Simulation summary

Within r²SCAN, AuSbO4 [Cc] is found to have a unit-cell volume (24 atoms) of 291.1 Å³.